Calculated properties

r²SCAN+rVV10 run on C11H17NO5 in P2_1, monoclinic finished: electron occupation of the 2p subshell per carbon atom = 2.7, occupied C 2p band centre relative to the VBM = -4.83 eV, electron occupation of the 1s subshell per hydrogen atom = 0.7, occupied H 1s band centre relative to the VBM = -5.00 eV, electron occupation of the 2p subshell per oxygen atom = 4.5, occupied O 2p band centre relative to the VBM = -3.41 eV
r2SCAN run on PdPtSb in Pnma, orthorhombic finished: electron occupation of the 5p subshell per antimony atom = 3.2, centre of gravity of the occupied Sb 5p states with respect to the Fermi energy = -4.58 eV
r2SCAN run on SrTiRh in P4/nmm, tetragonal finished: electron occupation of the 3d subshell per titanium atom = 2.8, centre of gravity of the occupied Ti 3d states with respect to the Fermi energy = -2.24 eV, electron occupation of the 4d subshell per rhodium atom = 8.5, centre of gravity of the occupied Rh 4d states with respect to the Fermi energy = -3.06 eV
r2SCAN run on Zr2O(AsO4)2 in C2/m, monoclinic finished: electron occupation of the 4d subshell per zirconium atom = 1.7, occupied Zr 4d band centre relative to the VBM = -3.10 eV, electron occupation of the 4s subshell per arsenic atom = 0.5, occupied As 4s band centre relative to the VBM = -8.22 eV, electron occupation of the 4p subshell per arsenic atom = 1.1, occupied As 4p band centre relative to the VBM = -4.57 eV
r2SCAN run on KGe3TaO9 in P-6c2, hexagonal finished: electron occupation of the 3p subshell per potassium atom = 6.0, occupied K 3p band centre relative to the VBM = -10.92 eV, electron occupation of the 4s subshell per germanium atom = 0.5, occupied Ge 4s band centre relative to the VBM = -7.31 eV, electron occupation of the 4p subshell per germanium atom = 0.9, occupied Ge 4p band centre relative to the VBM = -4.00 eV
r2SCAN run on Ni2VGa in I4/mmm, tetragonal finished: electron occupation of the 4p subshell per gallium atom = 2.8, centre of gravity of the occupied Ga 4p states with respect to the Fermi energy = -3.94 eV
r2SCAN run on LaAg2In2 in I4/mmm, tetragonal finished: electron occupation of the 5d subshell per lanthanum atom = 2.0, centre of gravity of the occupied La 5d states with respect to the Fermi energy = -1.67 eV, electron occupation of the 4f subshell per lanthanum atom = 0.1, centre of gravity of the occupied La 4f states with respect to the Fermi energy = -1.24 eV, electron occupation of the 4d subshell per silver atom = 9.7, centre of gravity of the occupied Ag 4d states with respect to the Fermi energy = -4.92 eV
r2SCAN run on Y6PSe2S3 in C2/m finished: electron occupation of the 4d subshell per yttrium atom = 2.1, electron occupation of the 3p subshell per phosphorus atom = 3.9, centre of gravity of the occupied P 3p states with respect to the Fermi energy = -3.60 eV, electron occupation of the 4p subshell per selenium atom = 4.7, centre of gravity of the occupied Se 4p states with respect to the Fermi energy = -4.99 eV, electron occupation of the 3p subshell per sulfur atom = 4.6
r²SCAN+rVV10 run on ZrTe6Cl6 in Pbcm, orthorhombic finished: electron occupation of the 4d subshell per zirconium atom = 2.4, electron occupation of the 5s subshell per tellurium atom = 1.9, occupied Te 5s band centre relative to the VBM = -10.97 eV, electron occupation of the 5p subshell per tellurium atom = 3.8, occupied Te 5p band centre relative to the VBM = -2.72 eV, electron occupation of the 3p subshell per chlorine atom = 5.5
r²SCAN+U run on MnSnMoO6 in P4_2nm, tetragonal finished: electron occupation of the 3d subshell per manganese atom = 4.9, occupied Mn 3d band centre relative to the VBM = -3.78 eV, electron occupation of the 5s subshell per tin atom = 0.6, occupied Sn 5s band centre relative to the VBM = -7.47 eV, electron occupation of the 5p subshell per tin atom = 0.8, occupied Sn 5p band centre relative to the VBM = -5.22 eV
r2SCAN run on CaCu5In7 in Imm2 finished: electron occupation of the 3d subshell per copper atom = 9.8, centre of gravity of the occupied Cu 3d states with respect to the Fermi energy = -3.37 eV, electron occupation of the 5s subshell per indium atom = 1.2, centre of gravity of the occupied In 5s states with respect to the Fermi energy = -5.88 eV, electron occupation of the 5p subshell per indium atom = 2.4, centre of gravity of the occupied In 5p states with respect to the Fermi energy = -3.67 eV
r2SCAN run on Ca4MgGa2 in R-3m, rhombohedral finished: electron occupation of the 4s subshell per gallium atom = 1.6, centre of gravity of the occupied Ga 4s states with respect to the Fermi energy = -5.61 eV, electron occupation of the 4p subshell per gallium atom = 3.8, centre of gravity of the occupied Ga 4p states with respect to the Fermi energy = -0.93 eV
r2SCAN run on YMgNi in Pmma, orthorhombic finished: electron occupation of the 4d subshell per yttrium atom = 2.3, centre of gravity of the occupied Y 4d states with respect to the Fermi energy = -1.90 eV, electron occupation of the 3d subshell per nickel atom = 9.0, centre of gravity of the occupied Ni 3d states with respect to the Fermi energy = -1.80 eV
r2SCAN run on La3ScAu2 in Ibam finished: electron occupation of the 5d subshell per gold atom = 9.4, centre of gravity of the occupied Au 5d states with respect to the Fermi energy = -5.13 eV
r2SCAN run on hafnium in P6_3/mmc, hexagonal finished: electron occupation of the 5d subshell per hafnium atom = 3.0, centre of gravity of the occupied Hf 5d states with respect to the Fermi energy = -1.59 eV
r2SCAN run on Sc7SnS5 in Cmcm finished: electron occupation of the 3p subshell per sulfur atom = 4.8, centre of gravity of the occupied S 3p states with respect to the Fermi energy = -5.56 eV